tetragonal Cs₃RbN₆I₂ in P4 / DFT-r2SCAN / cell volume: 355.6 Å³ / number of formula units Z: 1
NaInTiF6 in P312 / DFT (LDA) / unit cell volume (9 atoms): 139.0 Å³ / volume per atom: 15.44 Å³